DFT results

Ni2PtFe3 (C2/m, No. 12) / EAM (force field) / cell volume V (12 atoms) 138.5 Å³ / volume per atom 11.54 Å³
Sr2OI2 (Ibam) / DFT-PBE / cell volume V 660.8 Å³ / number of formula units Z 4